DFT results

r2SCAN run on F5 Pb1 Y1 [C2/c] finished: effective mass of electrons = 0.81 m0